DFT results

WRu2Al6 (Fmmm); PBEsol+DMFT; electronic heat capacity coefficient γ 14.427 mJ/(mol K²)
tetragonal Co6AlGa (No. 123), +0.75% (110) biaxial strain; PBEsol+DMFT; electronic heat capacity coefficient γ 97.68 mJ/(mol K²)
orthorhombic TiCo2Al (No. 44); PBEsol+DMFT; electronic heat capacity coefficient γ 6.928 mJ/(mol K²)
RuPt3 (Pm-3m); PBEsol+DMFT; electronic heat capacity coefficient γ 17.080 mJ/(mol K²)
rhombohedral Ni3Te4 (No. 166), at p = 5 GPa; PBEsol+DMFT; electronic heat capacity coefficient γ 14.084 mJ/(mol K²)
D1a WNi4; PBEsol+DMFT; electronic heat capacity coefficient γ 13.720 mJ/(mol K²)
monoclinic Ba2IrCuS5O (No. 8); PBEsol+DMFT; electronic heat capacity coefficient γ 8.61 mJ/(mol K²)
cubic GdFe2 (No. 216); PBEsol+DMFT; electronic heat capacity coefficient γ 44.88 mJ/(mol K²)
tetragonal Ba2NiBiO6 (No. 139); PBEsol+DMFT; electronic heat capacity coefficient γ 4.09 mJ/(mol K²)
CrMoB2 (Amm2); PBEsol+DMFT; electronic heat capacity coefficient γ 7.176 mJ/(mol K²)
rhombohedral Co4Ag3 (No. 166), +0.75% uniaxial strain parallel to [11-20]; PBEsol+DMFT; electronic heat capacity coefficient γ 115.29 mJ/(mol K²)
trigonal TaTi2O6 (No. 162); PBEsol+DMFT; electronic heat capacity coefficient γ 22.950 mJ/(mol K²)
TiS (P-6m2), +0.8% biaxial strain in the (11-20) plane; PBEsol+DMFT; electronic heat capacity coefficient γ 0.862 mJ/(mol K²)
CrMn2Si (P4/mmm); PBEsol+DMFT; electronic heat capacity coefficient γ 9.328 mJ/(mol K²)
tetragonal LaFeIrSi2 (No. 119); PBEsol+DMFT; electronic heat capacity coefficient γ 7.110 mJ/(mol K²)
rhombohedral Ti2V3Rh (No. 166); PBEsol+DMFT; electronic heat capacity coefficient γ 9.822 mJ/(mol K²)